DFT (r2SCAN) predicts that Ga1 Mg3 Sr1 (space group P2₁/m) has an interband contribution to ε2 at 0.5 eV of 70, an interband contribution to ε2 at 0.75 eV of 51, an interband contribution to ε2 at 1 eV of 33, an interband contribution to ε2 at 1.25 eV of 23, an interband contribution to ε2 at 1.5 eV of 19 and an interband contribution to ε2 at 2 eV of 27.
DFT (r2SCAN) gives In3 Pt7 (space group C2/m) an interband contribution to ε2 at 3 eV of 12 and an interband contribution to ε2 at 5 eV of 6.8.
DFT (r2SCAN) predicts that Fe4 P12 Sc1 (space group Im3̄) has an interband contribution to ε2 at 0.5 eV of 16, an interband contribution to ε2 at 0.75 eV of 5.6, an interband contribution to ε2 at 1 eV of 4.0, an interband contribution to ε2 at 1.25 eV of 10, an interband contribution to ε2 at 1.5 eV of 16 and an interband contribution to ε2 at 2 eV of 13.
DFT (r2SCAN) gives YCu4P3 (space group P4/mmm) an interband contribution to ε2 at 0.5 eV of 19, an interband contribution to ε2 at 0.75 eV of 16, an interband contribution to ε2 at 1 eV of 21, an interband contribution to ε2 at 1.25 eV of 21, an interband contribution to ε2 at 1.5 eV of 18 and an interband contribution to ε2 at 2 eV of 16.
DFT (r2SCAN) predicts that C3 Nb1 Ti5 (space group C2/m) has an interband contribution to ε2 at 3 eV of 14 and an interband contribution to ε2 at 5 eV of 8.3.
DFT (r2SCAN) predicts that Zr6NbAl5 (space group P2/m) has an interband contribution to ε2 at 3 eV of 17 and an interband contribution to ε2 at 5 eV of 9.0.
DFT (r2SCAN) gives La2Au3Al6 (space group P-62m) an interband contribution to ε2 at 0.5 eV of 69, an interband contribution to ε2 at 0.75 eV of 42, an interband contribution to ε2 at 1 eV of 31, an interband contribution to ε2 at 1.25 eV of 24, an interband contribution to ε2 at 1.5 eV of 21 and an interband contribution to ε2 at 2 eV of 17.
DFT (r2SCAN) predicts that WRh3Pt (space group P-1) has an interband contribution to ε2 at 3 eV of 24 and an interband contribution to ε2 at 5 eV of 7.6.
r2SCAN+rVV10 gives Al1 Cu2 Ge1 Te4 (space group I4̄2m) an interband contribution to ε2 at 0.5 eV of 0.37, an interband contribution to ε2 at 0.75 eV of 2.0, an interband contribution to ε2 at 1 eV of 3.3, an interband contribution to ε2 at 1.25 eV of 6.2, an interband contribution to ε2 at 1.5 eV of 4.8 and an interband contribution to ε2 at 2 eV of 5.1.
DFT (r2SCAN) predicts that Mg2 Pd1 Rh1 (space group Fm3̄m) has an interband contribution to ε2 at 3 eV of 9.7 and an interband contribution to ε2 at 5 eV of 5.2.
DFT (r2SCAN) predicts that Cr1 Pd2 Rh1 (space group P4/mmm) has an interband contribution to ε2 at 3 eV of 12 and an interband contribution to ε2 at 5 eV of 6.7.
r2SCAN+rVV10 gives Bi2 Th1 (space group P4/nmm) an interband contribution to ε2 at 0.5 eV of 26, an interband contribution to ε2 at 0.75 eV of 28, an interband contribution to ε2 at 1 eV of 23, an interband contribution to ε2 at 1.25 eV of 13, an interband contribution to ε2 at 1.5 eV of 10 and an interband contribution to ε2 at 2 eV of 15.
DFT (r2SCAN) gives Ir1 Pt5 Sc6 (space group Cmmm) an interband contribution to ε2 at 3 eV of 3.9 and an interband contribution to ε2 at 5 eV of 18.
DFT (r2SCAN) predicts that ordered Ta₀.₂₅Nb₀.₇₅W (space group Pmmm) has an interband contribution to ε2 at 0.5 eV of 35, an interband contribution to ε2 at 0.75 eV of 26, an interband contribution to ε2 at 1 eV of 23, an interband contribution to ε2 at 1.25 eV of 22, an interband contribution to ε2 at 1.5 eV of 24 and an interband contribution to ε2 at 2 eV of 17.
DFT (r2SCAN) gives Ta3W4Mo2 (space group P-3m1) an interband contribution to ε2 at 3 eV of 21 and an interband contribution to ε2 at 5 eV of 19.
DFT (r2SCAN) gives Au1 Rh2 Zn8 (space group C2/m) an interband contribution to ε2 at 3 eV of 13 and an interband contribution to ε2 at 5 eV of 8.2.
DFT (r2SCAN) gives Ba3Pt8Sn (space group R3m) an interband contribution to ε2 at 3 eV of 15 and an interband contribution to ε2 at 5 eV of 7.4.
DFT (r2SCAN) predicts that Ag5 Ir1 La6 (space group Cmmm) has an interband contribution to ε2 at 3 eV of 8.5 and an interband contribution to ε2 at 5 eV of 6.2.
DFT (r2SCAN) gives Sc4MoAl3 (space group I4/mmm) an interband contribution to ε2 at 0.5 eV of 54, an interband contribution to ε2 at 0.75 eV of 48, an interband contribution to ε2 at 1 eV of 29, an interband contribution to ε2 at 1.25 eV of 16, an interband contribution to ε2 at 1.5 eV of 14 and an interband contribution to ε2 at 2 eV of 25.
DFT (r2SCAN) predicts that Sc5Rh3 (space group P63/mcm) has an interband contribution to ε2 at 0.5 eV of 64, an interband contribution to ε2 at 0.75 eV of 59, an interband contribution to ε2 at 1 eV of 46, an interband contribution to ε2 at 1.25 eV of 33, an interband contribution to ε2 at 1.5 eV of 26 and an interband contribution to ε2 at 2 eV of 17.
DFT (r2SCAN) predicts that Ca2SnSbN (space group P4/mmm) has an interband contribution to ε2 at 0.5 eV of 33, an interband contribution to ε2 at 0.75 eV of 32, an interband contribution to ε2 at 1 eV of 31, an interband contribution to ε2 at 1.25 eV of 25, an interband contribution to ε2 at 1.5 eV of 22 and an interband contribution to ε2 at 2 eV of 15.
DFT (r2SCAN) predicts that Ir2 V1 W1 (space group Cmmm) has an interband contribution to ε2 at 0.5 eV of 34, an interband contribution to ε2 at 0.75 eV of 17, an interband contribution to ε2 at 1 eV of 17, an interband contribution to ε2 at 1.25 eV of 25, an interband contribution to ε2 at 1.5 eV of 27 and an interband contribution to ε2 at 2 eV of 29.
DFT (r2SCAN) predicts that Co1 Fe1 P2 Sc1 (space group I4̄m2) has an interband contribution to ε2 at 0.5 eV of 36, an interband contribution to ε2 at 0.75 eV of 36, an interband contribution to ε2 at 1 eV of 35, an interband contribution to ε2 at 1.25 eV of 26, an interband contribution to ε2 at 1.5 eV of 19 and an interband contribution to ε2 at 2 eV of 16.
DFT (r2SCAN) gives Ba2 Ge3 In1 Mg4 (space group P4̄m2) an interband contribution to ε2 at 3 eV of 19 and an interband contribution to ε2 at 5 eV of 5.5.